Calculations on W2Ta (space group Cmcm) with r²SCAN yield a unit cell volume (Z = 4) of 197.9 Å³. Calculations on HfIrPtNi (space group Pmmm) with DFT-LDA yield a unit cell volume of 57.03 Å³ and a number of atoms in the cell of 4. Calculations on La4CoCu (space group P2_1/m) with r²SCAN yield a unit cell volume of 343.9 Å³ and a number of formula units Z of 2. With r²SCAN+U, we obtain for MnPtSeO6 (space group P-31c) a unit cell volume (Z = 2) of 198.9 Å³.